Calculated properties

Cr3TiTe8 (space group R-3m) was studied in r2SCAN+rVV10, where its states at Fermi level with spin-orbit coupling equals 0.37 per eV per atom.
CaRh5Sb2 (space group #71) was studied in DFT (r2SCAN), where its states at Fermi level with spin-orbit coupling equals 0.78 per eV per atom.
Within DFT (r2SCAN), Co6Ni5Ir (space group #65) is found to have a states at Fermi level with spin-orbit coupling of 0.77 per eV per atom and a cohesive energy with spin-orbit coupling of 4.75 eV/atom.
Within DFT (r2SCAN), Hf3CuN (space group Cmcm) is found to have a states at Fermi level with spin-orbit coupling of 0.60 per eV per atom and a cohesive energy with spin-orbit coupling of 6.30 eV/atom.
Ag2AuIn (space group #139) was studied in DFT (r2SCAN), where its states at Fermi level with spin-orbit coupling equals 0.27 per eV per atom.
TaPtSi (space group #62) was studied in DFT (r2SCAN), where its states at Fermi level with spin-orbit coupling equals 0.48 per eV per atom and its cohesive energy with spin-orbit coupling equals 6.51 eV/atom.
Within DFT (r2SCAN), Zr2Ta4Zn3C3 (space group #15) is found to have a states at Fermi level with spin-orbit coupling of 0.45 per eV per atom and a cohesive energy with spin-orbit coupling of 6.30 eV/atom.
Within DFT (r2SCAN), Ba5Au2Zn (space group I4/mcm) is found to have a states at Fermi level with spin-orbit coupling of 0.81 per eV per atom.
Within DFT (r2SCAN), Sc6AlTe2 (space group P-62m) is found to have a states at Fermi level with spin-orbit coupling of 0.75 per eV per atom.
Within DFT (r2SCAN), ScZrSnC (space group #164) is found to have a states at Fermi level with spin-orbit coupling of 0.48 per eV per atom.
Within DFT (r2SCAN), TiAu8Al2 (space group #12) is found to have a states at Fermi level with spin-orbit coupling of 0.33 per eV per atom.
MnRhPtCu (space group F-43m) was studied in DFT (r2SCAN), where its states at Fermi level with spin-orbit coupling equals 0.89 per eV per atom and its cohesive energy with spin-orbit coupling equals 4.68 eV/atom.